Calculated properties

- Hf6CNO (No. 149): HSE calculated band gap 0.00 eV
- Ba2RuFeO6 (No. 225), under uniaxial strain of +0.75% in the [111] direction: r²SCAN calculated band gap 0.19 eV
- Ba5AuZn4 (No. 123), under uniaxial strain of -0.75% in the [100] direction: HSE calculated band gap 0.00 eV
- CoPd5 (R32), -1% biaxial strain in the (0001) plane: PBEsol+SOC calculated band gap 0.00 eV
- Ca2STe (R3m): HSE calculated band gap 2.14 eV
- Mn2SnF6 (No. 162): HSE calculated band gap 4.44 eV
- Mg2Pt9Ru (No. 123): r2SCAN+SOC calculated band gap 0.00 eV
- AlF3 (Pm-3m): HSE calculated band gap 10.12 eV [experiment: AlF3 (R-3c): band gap = 11.0 eV (approximate value)]
- CsSiTe2 (No. 137): HSE calculated band gap 2.18 eV
- Y4PtSe3 (Cmmm): HSE calculated band gap 0.00 eV
- Sr3La2PuTe6 (No. 12): HSE calculated band gap 0.00 eV
- BaLaPd2 (No. 123): r²SCAN calculated band gap 0.00 eV
- Zn2Pt3O8 (No. 12): r²SCAN calculated band gap 1.50 eV
- Ba5SrTi4O14 (No. 38), at 1.5 GPa: HSE calculated band gap 3.40 eV
- LaNiO4 (P-1), +2% uniaxial strain along [001], other dimensions held: HSE (remark: doubtful) calculated band gap 2.21 eV
- ordered ZnSe0.25S0.75 (No. 215): r²SCAN calculated band gap 2.40 eV
- Rb3La2NpTe6 (No. 12): HSE calculated band gap 1.82 eV
- YNiLi (No. 51), using the YNiCu cell parameters: WC calculated band gap 0.00 eV
- LaMoO4 (No. 63): HSE calculated band gap 1.90 eV
- NaTlSe2 (No. 166), using the NaTlS2 cell parameters: r²SCAN calculated band gap 0.27 eV
- EuZn2P2 (P-3m1): HSE calculated band gap 0.55 eV
- Ir2Rh4Al3Ga3 (Pmmm), 2 + 2 superlattice: HSE calculated band gap 0.00 eV
- Ca2Au2Sn (P4/mbm): r²SCAN calculated band gap 0.00 eV
- Cd2Zn4S2TeSe3 (No. 5), using the Mg2Zn4S2TeSe3 cell parameters: HSE calculated band gap 2.06 eV